DFT results

Within the study of adsorption in HSE06+D4 (starting from r2SCAN's structures), the (0001) surface plane of Zr2N2Po [P63/mmc] is found to have an adsorption energy ΔE_H calculated with HSE06+D4 of -0.64 eV.